DFT-PBEsol run on WNbMo2 (Fm-3m) finished: conventional cell volume (16 atoms) = 253.8 Å³
SevenNet-l3i5 (machine-learned potential) run on CuPt-ordered In2PAs (R3m) finished: volume of the unit cell (hexagonal axes, 12 atoms) = 336.4 Å³, volume per atom = 28.03 Å³